Q: What does r2SCAN+U give for FeCrIrO6 (P-31c)?
A: The field gradient Vzz (O) is 6.28 ×10²¹ V/m², the field gradient's asymmetry (O) is 0.93, the quadrupole coupling size (O) is 3.89 MHz and the highest NQR line (O) is 1.04 MHz.

Q: What does DFT (r2SCAN) give for Sc2Pt3Al9 (C2/c)?
A: The resistivity times mean free path along worst axis is 74.1 ×10⁻¹⁶ Ω m² and the spin polarisation of current is 69 %.

Task: estimate the DFT (PBEsol) result for CsKCa2Bi2 (P4mm).
Answer: mean electron effective mass 0.16 electron masses

Q: What does strained cells' stresses (r2SCAN) give for Ba2(CN2)F2 (Cmce) (temperature: 900, bands: hse06, carriers: holes, doping: 19)?
A: The longitudinal modulus, as AMSET was given it is 92 GPa.

Task: estimate the rSCAN result for BaSr2PbO5 (P-42m) (remark: doubtful: it includes the strain energy of another functional's geometry).
Answer: energy of mixing from Ba3PbO5 and Sr3PbO5 in the P-43m structure 4.842 meV/atom

Task: estimate the r2SCAN+U result for Ba2La3Cr3Ti2O15 (Cmmm).
Answer: energy above hull 22 meV/atom and density 6.49 g/cm³

Q: What does DFT (r2SCAN) give for Hf6In5Sb (Cmmm)?
A: The mean interband ε2 from 800 to 2500 nm is 27.

Q: What does DFT (r2SCAN) give for Ba2Au4InSn3 (P-4m2)?
A: The interband ε2 (3 eV) is 9.9 and the interband ε2 (5 eV) is 6.3.

Task: estimate the PET-OMat-S+D3(BJ) (machine-learned potential) result for BiInS3 (Cmc21).
Answer: lowest optical phonon at the zone centre (negative if imaginary) 25.16 cm⁻¹

Q: What does DFT (r2SCAN) give for Sc8RuZn2 (C2/m)?
A: The states at the Fermi level per eV per atom of its element (Sc 3d) is 0.59, the states at the Fermi level per eV per atom of its element (Ru 4d) is 0.17 and the states at the Fermi level per eV per atom of its element (Zn 3d) is 0.013.

Q: What does DFT (PBEsol) give for Zr2TaNb3N2 (Imma)?
A: The formation energy is -0.93 eV per atom.

Q: What does r2SCAN+rVV10 give for AcBiOSe2 (P4/nmm)?
A: The nearest neighbours (Ac–O) is 2.47 Å and the nearest neighbours (Bi–Se) is 2.62 Å.

Q: What does DFT (r2SCAN) give for ZrW2 (Fd-3m)?
A: The permittivity at 633 nm (ε1) is 9.8 and the permittivity at 633 nm (ε2) is 33.

Task: estimate the r2SCAN+rVV10 result for FrKAuSb (P21/m).
Answer: hole mass (along b) 0.90 m_e, hole mass (at 12° from a) 1.3 m_e and hole mass (at 12° from the normal to the ab plane) 1.8 m_e

Q: What does vdW-DF give for Ca2IrRhN2 (Pmmm) (fixed Sr2IrRhN2 cell)?
A: The lowest optical phonon at the zone centre (negative if imaginary) is 50.58 cm⁻¹.

Q: What does r2SCAN+rVV10 give for the (010) surface of Zn(NO3)2·2H2O (P21/c) (ending in O over O, N, H, half a plane of O, H and Zn, from the bulk band edges)?
A: The surface electron affinity is 3.62 eV.

Task: estimate the r2SCAN+rVV10 result for InSe (0001) (P63/mmc)/Cs2S3 (110) (Cmc21).
Answer: work of separation 0.21 J/m², shortest distance across 3.36 Å and interface dipole 0.75 eV

Q: What does r2SCAN+rVV10 with HSE06 band edges give for a film of PbS (100) (Fm-3m) on GaN (110) (F-43m)?
A: The valence offset (film less substrate) is 1.58 eV.

Task: estimate the r2SCAN with HSE06 band edges result for a potassium atom occupying a barium lattice site in BABF (P-62c) (at the defect's most favorable μ limit) (remark: further charges may be stable).
Answer: formation energy with Fermi level at valence band top (charge 0) 1.94 eV and formation energy with Fermi level at valence band top (charge -1) 3.67 eV

Task: estimate the r2SCAN+SOC result for CsCuCl3 (C2/c).
Answer: orbital moments (spins along [0.79 0 1], Cu) 0.023 μB and orbital moments (spins along b, Cu) 0.039 μB

Q: What does EAM (force field) give for MgPtNiAl (F-43m)?
A: The lowest optical phonon at the zone centre (negative if imaginary) is 116.6 cm⁻¹.

Task: estimate the r2SCAN+SOC result for holes in RbBiF6 (R-3) (remark: The holes are so heavy that they may hop rather than move in bands, which the calculation assumes).
Answer: highest power factor over relaxation time (300 K) 9.8 ×10¹⁰ W/(m K² s), highest power factor over relaxation time (600 K) 10 ×10¹⁰ W/(m K² s) and highest power factor over relaxation time (900 K) 9.5 ×10¹⁰ W/(m K² s)

Q: What does PET-OMat-S (machine-learned potential) give for Mg2PdAl (P63/mmc)?
A: The volume is 18.3 Å³ per atom.

Q: What does r2SCAN+rVV10 give for the (10-1) facet of La4GeAsSe2 (P2/m) (top layer La2GeSe, then La2AsSe)?
A: The work function is 3.01 eV.